First-principles data

Within OFR2, a V<sub>Ag</sub><sup>×</sup> center in intermetallic MgYAgCu [F-43m] (32-atom cell) is found to have a density of states within about 0.4 eV of the Fermi level of 0.669 states/eV per atom.
Within r²SCAN, a V<sub>Ni</sub><sup>×</sup> center (next to 4 Cr and 8 Ni) in chromium nickel antimonide CrNi<sub>6</sub>Sb [P4/mmm] (32-atom cell) is found to have a density of states within about 0.4 eV of the Fermi level of 0.952 states/eV per atom, a spin polarisation near the Fermi level of 35.36 %, a net spin moment of the cell of 10.87 μB and a largest spin moment on one atom of 2.673 μB.